Calculated properties

Crystal & Space group & System & Functional & Surface formation energy [J/m^2] \\
\hline
RhCo$_{3}$Ni$_{2}$(11$\bar{2}$0) surface & P3m1, #156 & 7.6 Å thick film & PBEsol & 2.70 \\